hexagonal diamond Si (P63/mmc) was studied in r2SCAN + spin-orbit coupling (remark: The undoped crystal's own electrons and holes change the coefficient by 10 μV/K or more up to 10¹⁸ per cm³ at 600 K and up to 10¹⁹ at 900 K, and the second set's often at heavier doping and lower temperature too. Those values, of which some even have their sign reversed, hang on the gap, and on giving electrons and holes the same relaxation time. r2SCAN usually makes a gap too narrow. HSE06 gives these bands a gap of 0.95 eV), where its S (undoped, 300 K) equals -289 μV/K, its S (undoped, 600 K) equals -187 μV/K and its S (undoped, 900 K) equals -156 μV/K.
Within r²SCAN, monoclinic GaAlTe$_{3}$ (Cc) is found to have a K$_{0}$ of 26 GPa.
monoclinic C$_{3}$H$_{5}$F$_{5}$N$_{2}$O$_{2}$V$_{2}$ (P2$_{1}$) was studied in r2SCAN+rVV10, where its V 3d orbital occupancy per atom equals 2.9, its DOS-weighted average of E − E$_{VBM}$ over occupied V 3d states equals -3.59 eV, its C 2p orbital occupancy per atom equals 2.6, its DOS-weighted average of E − E$_{VBM}$ over occupied C 2p states equals -5.84 eV, its O 2p orbital occupancy per atom equals 4.6 and its DOS-weighted average of E − E$_{VBM}$ over occupied O 2p states equals -3.56 eV.
monoclinic GaBr (C2/m) was studied in r2SCAN+rVV10, where its conduction-band mass along the layers equals 0.41 m₀, its electron density-of-states effective mass equals 0.51 m₀, its conduction band effective density of states N$_{c}$ at 300 K equals 9e+18 cm^-3, its energy difference between the first and second conduction bands equals 0.57 eV, its hole mass equals 0.19 m₀ and its hole eff. mass (in-plane) equals 0.13 m₀.
AlSb (+2% uniaxial strain along [110], other dimensions held) was studied in r²SCAN, where its strain-induced change in total energy equals 3.757 meV atom⁻¹ and its uniaxial stress (+ tensile, − compressive) equals 1.996 GPa.
monoclinic In$_{3}$Ni$_{2}$Mg$_{4}$ (C2/m) was studied in r²SCAN, where its V$_{zz}$(Ni) equals 0.78 ×10²¹ V/m², its EFG asymmetry parameter η at the Ni site equals 0.52, its absolute value of the nuclear quadrupole coupling constant of nickel equals 3.05 MHz and its highest-frequency Ni NQR line equals 1.59 MHz.
Ba3TlBr (P21/m) was studied in r2SCAN+rVV10, where its upper limit of the phonon spectrum equals 106 cm-1, its average phonon wavenumber equals 65 cm-1, its Debye temperature Θ$_{D}$ based on the mean phonon frequency ⟨ω⟩ equals 125 K, its maximum phonon gap equals 0 cm-1, its zero-point energy correction equals 12.1 meV atom⁻¹ and its constant-volume specific heat capacity at 298 K equals 0.177 kJ/(kg K).
Ag vacancy in Ag2Al2Te3Se (C2) (in the growth that favours it most) was studied in r2SCAN+rVV10 with HSE06 band edges, where its formation energy at the VBM for charge state 0 equals 0.90 eV and its formation energy at the VBM for charge state -1 equals 0.96 eV.
The (110) surface of ScRhCoIn (F-43m) (8.8 Å film) was studied in r2SCAN+rVV10, where its specific surface energy equals 2.0 J/m2.
rhombohedral Cu$_{2}$CsSbCl$_{6}$ (R-3) was studied in r2SCAN+rVV10, where its calculated bandgap equals 2.2 eV.
monoclinic WNaF$_{6}$ (C2/m) was studied in r2SCAN+U shifted to the HSE06 gap, where its calculated absorption onset relative to the band gap equals 4.01 eV, its direct absorption edge (α = 10 μm⁻¹) equals 6.39 eV, its α$_{dir}$(589 nm) equals 0.00 per μm and its theoretical maximum power conversion efficiency of a 0.5 μm thick solar cell from direct absorption equals 1.1 %.
Within r²SCAN, tetragonal ZrHfSb (P4/nmm) is found to have a d$_{NN}$(Hf–Hf) of 2.88 Å and a nearest-neighbour bond length d(Zr–Sb) of 2.95 Å.
monoclinic CsGdN$_{4}$H$_{8}$ (Cc) was studied in HSE, where its calculated E$_{g}$^dir equals 4.04 eV.
Within r2SCAN+rVV10, C9H11NO5 (P21) is found to have a C 2p orbital occupancy per atom of 2.5, a DOS-weighted average of E − E$_{VBM}$ over occupied C 2p states of -5.41 eV, a H 1s orbital occupancy per atom of 0.7, a DOS-weighted average of E − E$_{VBM}$ over occupied H 1s states of -5.25 eV, an O 2p orbital occupancy per atom of 4.4 and a DOS-weighted average of E − E$_{VBM}$ over occupied O 2p states of -3.70 eV.
Holes in Rb2AgAsS4 (P-1) was studied in HSE06 + spin-orbit coupling, where its maximum PF/τ at 300 K equals 9.9 ×10¹⁰ W/(m K² s), its maximum PF/τ at 600 K equals 16 ×10¹⁰ W/(m K² s) and its maximum PF/τ at 900 K equals 18 ×10¹⁰ W/(m K² s).
Within r²SCAN, orthorhombic Cu$_{4}$Tm$_{3}$Ge$_{4}$ (Immm) is found to have a V$_{zz}$(Cu) of -1.72 ×10²¹ V/m², an EFG asymmetry parameter η at the Cu site of 0.73, an absolute value of the nuclear quadrupole coupling constant of copper of 9.12 MHz and a highest-frequency Cu NQR line of 4.95 MHz.
cubic Mn$_{4}$NbHf (F-43m) was studied in r²SCAN, where its mean Bader charge on hafnium atoms equals 1.27 e, its mean Bader charge on niobium atoms equals 0.46 e and its mean Bader charge on manganese atoms equals -0.43 e.
tetragonal YLa$_{14}$Sr (P4/mmm) was studied in r²SCAN, where its K$_{0}$ equals 22 GPa.
Holes in the valence band of rhombohedral MgCaS$_{2}$ (R-3m) was studied in HSE06 + spin-orbit coupling, where its maximum PF/τ at 300 K equals 9.5 ×10¹⁰ W/(m K² s), its maximum PF/τ at 600 K equals 29 ×10¹⁰ W/(m K² s) and its maximum PF/τ at 900 K equals 51 ×10¹⁰ W/(m K² s).
In experiments on MnS (Fm-3m), the formation enthalpy is -48.8 kcal/mol (green, I). α-MnS (Fm-3m) was studied in r²SCAN, where its enthalpy of formation equals -1.1 eV atom⁻¹.
tetragonal Sn$_{3}$Pt$_{12}$Mn (P4/mmm) was studied in r²SCAN, where its K$_{0}$ equals 222 GPa.
Within HSE, a nearest-neighbor Mg$_{\mathrm{Ti}}$–Mg$_{\mathrm{Ti}}$ pair in anatase TiO$_{2}$ (I4$_{1}$/amd) (remark: the host may rearrange around Mg_Ti–Mg_Ti(0)) is found to have an E$_{b}$ (isolated defects minus complex) for Mg$_{\mathrm{Ti}}^{0}$ + Mg$_{\mathrm{Ti}}^{0}$ -> (Mg$_{\mathrm{Ti}}$-Mg$_{\mathrm{Ti}}$)$^{0}$ of 0.93 eV.
Within r²SCAN, hexagonal BiTi (P6$_{3}$/mmc) (remark: The state that began with all its spins parallel has lost its moments, and lies 12 meV per spin above this order in r2SCAN, which is far less than parallel spins do in the model. So its spins don't follow the model, and none of these values can be relied on) is found to have an average titanium spin moment with its induced spin polarisation included of 0.63 μB.
hexagonal Ni$_{3}$V$_{2}$Ge (P6$_{3}$/mmc) was studied in r2SCAN + spin-orbit coupling, where its magnetic polarization J (spin only) equals 0.65 T.
Within r²SCAN, orthorhombic KSr$_{4}$B$_{3}$O$_{9}$ (Ama2) is found to have a mean Bader atomic volume of potassium of 18.6 Å³, a mean Bader atomic volume of strontium of 15.9 Å³, a mean Bader atomic volume of boron of 1.7 Å³ and a mean Bader atomic volume of oxygen of 15.6 Å³.
Within r2SCAN+rVV10, orthorhombic Bi$_{3}$PtBa$_{2}$ (Fmmm) is found to have an interband imaginary permittivity ε″ at 3 eV of 8.7 and an interband imaginary permittivity ε″ at 5 eV of 6.4.
Within r²SCAN, tetragonal Ni$_{6}$VGe (P4/mmm) is found to have an interband imaginary permittivity ε″ at 0.5 eV of 47, an interband imaginary permittivity ε″ at 0.75 eV of 68, an interband imaginary permittivity ε″ at 1 eV of 61, an interband imaginary permittivity ε″ at 1.25 eV of 65, an interband imaginary permittivity ε″ at 1.5 eV of 57 and an interband imaginary permittivity ε″ at 2 eV of 34.
Within HSE, orthorhombic CaSrSi (Pnma) is found to have a lattice thermal conductivity along the a axis at 300 K from the Boltzmann transport equation with HSE06 of 2.31 W m-1 K-1, a κ$_{L}$ along b at 300 K (BTE, HSE06) of 2.49 W m-1 K-1, a κ$_{L}$ along c at 300 K (HSE06, phonon BTE) of 2.43 W m-1 K-1, a Λ at κ$_{cum}$/κ$_{L}$ = 0.5 (HSE06 phonon BTE, 300 K) of 29.3 nm, a direction-averaged LTC in the isotopically pure limit at 300 K (phonon BTE at the HSE06 level) of 2.43 W m-1 K-1 and a Γ$_{4ph}$/Γ$_{total}$ of heat-carrying phonons (HSE06, 300 K) of 8.6 %.
Within r²SCAN, trigonal ZnCaSbH (P3m1) is found to have a V$_{zz}$(H) of 0.46 ×10²¹ V/m², an EFG asymmetry parameter η at the H site of 0.00, an absolute value of the nuclear quadrupole coupling constant of hydrogen of 0.032 MHz and a highest-frequency H NQR line of 0.024 MHz.
Within r2SCANh, NaSr4GeSe4 (P-4) is found to have a calculated bandgap of 1.4 eV.
Experiment gives MgWO4 (P2/c) a static permittivity of 18 (298 K, component eps11, 5-500 kHz). Within r²SCAN, MgWO4 (P2/c) is found to have a ⟨ε$_{∞}$⟩ of 3.80, an orientationally averaged static dielectric constant ε(0) of 10.2, a mean polar optical phonon energy of 84 meV and an average phonon energy of 51 meV.
Within GGA-PBEsol, trigonal Mn$_{2}$NbC$_{2}$ (P-3) is found to have an enthalpy of formation of 0.0 eV atom⁻¹.